| Formula | Space group | Case | Method | Result |
|---|---|---|---|---|
| SrAgAs | P6_3/mmc | element: Sr | PBEsol, harmonic | ratio of upper to lower edge frequency of the lowest phonon band gap (PBEsol, 1 if no gap) 1.11; PBEsol zero-point energy 21.1 meV per atom; vibrational entropy at 298 K (PBEsol) 128.1 J/(mol K); mean vibration frequency ⟨ω⟩ of strontium atoms with the PBEsol functional 104 1/cm; strontium mean force constant ⟨F⟩ calculated with PBEsol 60 N/m; 1D u_rms (Sr, 0 K, PBEsol) 0.045 angstrom |
| Yb2Hg | Pnma | - | PBEsol, quasi-harmonic to first order, at constant pressure, with the electrons' part, if any | isobaric heat capacity Cp at 300 K (PBEsol) 79.5 J/(mol K) |
| Ca6As2PI3 | C2/m | - | PET-OMAD-S (machine-learned potential) | isotropically averaged linear thermal expansion coefficient (TEC) at 300 K 23.36 ×10⁻⁶ K⁻¹; Grüneisen coefficient at a temperature of 300 K 1.598; heat capacity Cp at 300 K 296.2 J/(mol K); 298.15 K entropy 471.4 J/(mol K) |
| LiAlPoTe | I212121 | - | PET-MAD, harmonic, on a structure that the potential relaxed and DFT didn't | upper-to-lower edge frequency ratio of the lowest phonon band gap (machine-learning potential, 1 if no gap) 1.12; MLIP zero-point energy E_ZPE 34.2 meV per atom; vibrational entropy at 298 K by a learned potential 147.2 J/(mol K) |